Simulation summary

MACE-MPA-0+D3(BJ) (machine-learned potential) predicts that Sb2In2Se3Te3 in R3m has a VRH shear modulus G of 14.23 GPa, an E_VRH of 37.01 GPa, an elastic constant C11 of 62.41 GPa, an elastic constant C12 of 31.65 GPa, an elastic constant C13 of 19.37 GPa and an elastic constant C33 of 33.35 GPa.
GGA-PBEsol gives Rb2ZnSe2 in Ibam a VRH shear modulus G of 9.77 GPa, an E_VRH of 25.50 GPa, a highest phonon frequency at q = 0 for the cell used in the calculation of 219.2 1/cm, a Poisson's ratio ν_H in the Hill approximation of 0.305, a polycrystalline longitudinal elastic wave velocity v_l of 2.890 km/s and an isotropic aggregate V_S of 1.530 km/s.
rVV10 gives Pb2Sb2S3Po2 in P-3m1 a VRH shear modulus G of 21.92 GPa, an E_VRH of 56.10 GPa, an elastic constant C11 of 80.75 GPa, an elastic constant C12 of 25.92 GPa, an elastic constant C13 of 29.61 GPa and an elastic constant C33 of 54.96 GPa.
GGA-PBEsol gives Co2Ir3Ti3 in No. 189 a VRH shear modulus G of 86.59 GPa, an E_VRH of 232.7 GPa, an elastic constant C11 of 411.7 GPa, an elastic constant C12 of 226.0 GPa, an elastic constant C13 of 162.5 GPa and an elastic constant C33 of 338.2 GPa.
PET-MAD-S 1.6 (machine-learned potential) gives As4HfPt4Ti2 in No. 121 a VRH shear modulus G of 37.68 GPa, an E_VRH of 103.1 GPa, an elastic constant C11 of 161.7 GPa, an elastic constant C12 of 118.1 GPa, an elastic constant C13 of 114.5 GPa and an elastic constant C33 of 155.3 GPa.
PET-OMat-S (machine-learned potential) gives AlNbRu4 in No. 216 a VRH shear modulus G of 50.41 GPa, an E_VRH of 141.0 GPa, an elastic constant C11 of 269.0 GPa, an elastic constant C12 of 211.7 GPa, an elastic constant C44 of 73.60 GPa and a Poisson's ratio ν_H in the Hill approximation of 0.398.
r2SCAN meta-GGA gives Mg2SnCdTe4 in C2/m a VRH shear modulus G of 27.42 GPa, an E_VRH of 69.43 GPa, a Poisson's ratio ν_H in the Hill approximation of 0.266, a polycrystalline longitudinal elastic wave velocity v_l of 3.855 km/s, an isotropic aggregate V_S of 2.177 km/s and a θ_D from the mean sound velocity of 236.4 K.
MACE-MPA-0 (machine-learned potential) gives AgCdCuS4Si in No. 82 a VRH shear modulus G of 19.77 GPa, an E_VRH of 53.48 GPa, an elastic constant C11 of 83.92 GPa, an elastic constant C12 of 57.27 GPa, an elastic constant C13 of 50.19 GPa and an elastic constant C33 of 68.52 GPa.
optB88-vdW gives Ruddlesden-Popper Cd2Cl7Rb3 a VRH shear modulus G of 10.44 GPa, an E_VRH of 27.58 GPa, an elastic constant C11 of 51.22 GPa, an elastic constant C12 of 11.30 GPa and an elastic constant C13 of 14.95 GPa.
PET-OMat-S (machine-learned potential) predicts that Ba2Ag3In in Cm has a VRH shear modulus G of 10.14 GPa, an E_VRH of 27.25 GPa, a Poisson's ratio ν_H in the Hill approximation of 0.344, a polycrystalline longitudinal elastic wave velocity v_l of 2.557 km/s, an isotropic aggregate V_S of 1.248 km/s and a θ_D from the mean sound velocity of 133.8 K.
MACE-MPA-0 (machine-learned potential) gives Cu2MnNi5 in No. 139 a VRH shear modulus G of 80.02 GPa, an E_VRH of 206.8 GPa, an elastic constant C11 of 230.7 GPa, an elastic constant C12 of 135.6 GPa, an elastic constant C13 of 133.0 GPa and an elastic constant C33 of 227.7 GPa.
GFN1-xTB (tight binding) gives Ru9Ni in P-6m2 a VRH shear modulus G of 81.13 GPa, an E_VRH of 211.0 GPa, an elastic constant C11 of 365.7 GPa, an elastic constant C12 of 103.9 GPa, an elastic constant C13 of 87.72 GPa and an elastic constant C33 of 304.1 GPa.
GGA-PBEsol predicts that NaBaHgBi in F-43m has a VRH shear modulus G of 11.45 GPa, an E_VRH of 30.20 GPa, an elastic constant C11 of 46.28 GPa, an elastic constant C12 of 18.39 GPa and an elastic constant C44 of 10.04 GPa.
PET-OMat-S (machine-learned potential) predicts that C2In13 in No. 166 has a VRH shear modulus G of 17.76 GPa, an E_VRH of 45.80 GPa, an elastic constant C11 of 55.24 GPa, an elastic constant C12 of 20.88 GPa, an elastic constant C13 of 25.25 GPa and an elastic constant C33 of 78.70 GPa.